First-principles data

| Formula | Space group | Functional | Calculated minimum direct band gap (G0W0+SOC) [eV] | Calculated difference between the direct and fundamental band gaps (G0W0+SOC) [eV] |
|---|---|---|---|---|
| wurtz-stannite AgCd2GaS4 | - | G0W0@r²SCAN (with r²SCAN's spin-orbit coupling added) | 2.40 | 0.00 |
| rhombohedral Ag2TeCl6 | R-3, #148 | G0W0@r²SCAN (with r²SCAN's spin-orbit coupling added) | 4.02 | 0.18 |
| rhombohedral SrCdS2 | R-3m, #166 | G0W0@r²SCAN (with r²SCAN's spin-orbit coupling added) | 3.63 | 0.09 |
| monoclinic Al(NO3)3·6H2O | C2/c, #15 | G0W0@r²SCAN | 8.42 | 0.00 |
| rhombohedral Mg3MoO6 | R3, #146 | G0W0@r²SCAN (with r²SCAN's spin-orbit coupling added) | 4.64 | 0.16 |
| monoclinic ordered LiGaTe0.5Se1.5 | C2, #5 | G0W0@r²SCAN (with r²SCAN's spin-orbit coupling added) | 3.36 | 0.00 |
| CuAu-ordered Ga2SbAs | P-4m2 | G0W0@r²SCAN (with r²SCAN's spin-orbit coupling added) | 0.51 | 0.00 |
| trigonal Ca3Ga3NbSi2O14 | P321, #150 | G0W0@r²SCAN (with r²SCAN's spin-orbit coupling added) | 6.35 | 0.05 |
| monoclinic Ba2Mg3F10 | C2/m, #12 | G0W0@r²SCAN (with r²SCAN's spin-orbit coupling added) | 11.82 | 0.00 |
| tetragonal AuIn3As2Te2 | P-42m, #111 | G0W0@r²SCAN (with r²SCAN's spin-orbit coupling added) | 1.15 | 0.00 |
| monoclinic SbS2 | C2/m, #12 | G0W0@r²SCAN (with r²SCAN's spin-orbit coupling added) | 2.07 | 0.37 |
| triclinic ordered LiW2O4I1.5Br3.5 | P-1, #2 | G0W0@r²SCAN (with r²SCAN's spin-orbit coupling added) | 1.20 | 0.00 |